According to DFT-PBEsol, GaAl3S4 in I-42m, no. 121 has a unit cell volume of 314.3 Å³ and a number of formula units Z of 2.
According to DFT-r2SCAN, OsBe3 in Pmmn has a unit cell volume of 74.24 Å³ and a number of formula units Z of 2.
At the DFT-r2SCAN level, Cu6PNbS8 in P-4m2, no. 115 shows a unit cell volume (16 atoms) of 345.5 Å³ and a volume per atom of 21.59 Å³.
At the DFT-HSE06 level, TaAl3 in P6_3/mmc, no. 194 shows a unit cell volume (Z = 2) of 126.7 Å³.
According to PET-OMAD-S (machine-learned potential), PtAu4Ag4 in I4/mmm, no. 139 has a unit cell volume of 297.4 Å³ and a number of formula units Z of 2.
At the DFT-r2SCAN level, KSr15MgAl7Nb8O48 in R3m, no. 160 shows a unit cell volume (hexagonal axes, Z = 3) of 2866 Å³.
According to DFT-r2SCAN, Ge3WN6 in P-6m2 has a unit cell volume (20 atoms) of 250.6 Å³ and a volume per atom of 12.53 Å³.
According to DFT-r2SCAN, ordered ZnTe0.75Se0.25 in R3m, no. 160 has a unit cell volume (hexagonal axes, 24 atoms) of 650.2 Å³.
At the DFT-PBE level, B2 ZrPd in Pm-3m shows a unit cell volume (2 atoms) of 37.64 Å³.
According to PET-OMAD-S (machine-learned potential), LiIn3As2Se2 in P-4m2, no. 115 has a unit cell volume (Z = 1) of 216.4 Å³ and a volume per atom of 27.05 Å³.
According to SG4, Al7N2P5 in I-4m2, no. 119 has a unit cell volume of 469.6 Å³ and a number of atoms in the cell of 28.
At the DFT-r2SCAN level, Mg3Rh8In4Sn3 in Cmmm, no. 65 shows a unit cell volume (36 atoms) of 607.7 Å³.